Bi2CdGe (#122); r2SCAN (remark: without LO-TO splitting); top zone-centre optical mode 186 cm^-1
AuK4P2Rb (#166); HSE03 (remark: without LO-TO splitting); top zone-centre optical mode 304 cm^-1
CaCuGe2O6 (P21/c); r2SCAN (remark: without LO-TO splitting); top zone-centre optical mode 859 cm^-1
Y2Fe2Ga (Immm), on the lattice of Y2Ru2Ga; PBEsol (remark: without LO-TO splitting); top zone-centre optical mode 173 cm^-1
GeMnRhTi (#216), +1.6% biaxial strain in the (001) plane; LDA (remark: without LO-TO splitting); top zone-centre optical mode 272 cm^-1
FIN2Sr4 (#166); PET-MAD-S 1.6 (machine-learned potential) (remark: without LO-TO splitting); top zone-centre optical mode 445 cm^-1
C3Hf2Ti (#139); PET-OMAD-S (machine-learned potential) (remark: without LO-TO splitting); top zone-centre optical mode 705 cm^-1
Ag2GaInSeTe3 (#1), at 6 GPa; r2SCAN (remark: without LO-TO splitting); top zone-centre optical mode 262 cm^-1
InGaPSb (R3m); r2SCAN (remark: without LO-TO splitting); top zone-centre optical mode 344 cm^-1
O12P3TaZr (#161); r2SCAN (remark: without LO-TO splitting); top zone-centre optical mode 1289 cm^-1
HOSeY (#11), -4.5% biaxial strain in the (001) plane; MACE-MPA-0+D3(BJ) (machine-learned potential) (remark: without LO-TO splitting); top zone-centre optical mode 3315 cm^-1
dicobalt trioxide (Co2O3) (#206); r2SCAN (remark: without LO-TO splitting); top zone-centre optical mode 725 cm^-1
MnP-type tungsten monophosphide (#62), +3% biaxial strain in the (001) plane; PBEsol (remark: without LO-TO splitting); top zone-centre optical mode 414 cm^-1
BN2Sc (#160); PBEsol (remark: without LO-TO splitting); top zone-centre optical mode 978 cm^-1
CsRbThSrS4 (P2/m); PBEsol (remark: without LO-TO splitting); top zone-centre optical mode 285 cm^-1
BaSrPdGa (R3m), at 2 GPa; PET-MAD-S 1.6 (machine-learned potential) (remark: without LO-TO splitting); top zone-centre optical mode 185 cm^-1
GaPtZr (#194), +0.75% uniaxial strain along [11-20]; r2SCAN (remark: without LO-TO splitting); top zone-centre optical mode 254 cm^-1
osmium ditelluride (OsTe2) (#58); r2SCAN (remark: without LO-TO splitting); top zone-centre optical mode 229 cm^-1
ordered Ga0.8Al0.2N (#119); PBEsol (remark: without LO-TO splitting); top zone-centre optical mode 760 cm^-1
Ga2Ni2Sr (#70); PET-OMat-S (machine-learned potential) (remark: without LO-TO splitting); top zone-centre optical mode 263 cm^-1
CsF5Pb2 (#139), +1.6% uniaxial strain along [100], other dimensions held; r2SCAN (remark: without LO-TO splitting); top zone-centre optical mode 317 cm^-1
Ra4Ba2Hf5TiO18 (P-3m1); r2SCAN (remark: without LO-TO splitting); top zone-centre optical mode 786 cm^-1
Ge2Y2S5 (P-3m1), on the lattice of Ge2Bi2S5; LDA (remark: without LO-TO splitting); top zone-centre optical mode 309 cm^-1
As2LiO7Sc (#5); r2SCAN (remark: has imaginary modes; without LO-TO splitting); top zone-centre optical mode 935 cm^-1
BeBrCl3Cu2 (#8); PBEsol (remark: without LO-TO splitting); top zone-centre optical mode 538 cm^-1
Cd2InKS2Se2 (#42); PET-OMat-S+D3(BJ) (machine-learned potential) (remark: without LO-TO splitting); top zone-centre optical mode 325 cm^-1
GdKTe2 (#166), +1.6% uniaxial strain along [0001], other dimensions held; PBEsol (remark: without LO-TO splitting); top zone-centre optical mode 144 cm^-1
zinc tin trioxide (ZnSnO3) (#12); r2SCAN (remark: without LO-TO splitting); top zone-centre optical mode 690 cm^-1
O5RuS (#15); r2SCAN (remark: without LO-TO splitting); top zone-centre optical mode 1138 cm^-1
Ca4CdSe6Sr (#12); HSE06 (remark: without LO-TO splitting); top zone-centre optical mode 233 cm^-1
AgF6Rh (#14); r2SCAN (remark: without LO-TO splitting); top zone-centre optical mode 634 cm^-1
MnNaSb (#129); r2SCAN (remark: without LO-TO splitting); top zone-centre optical mode 213 cm^-1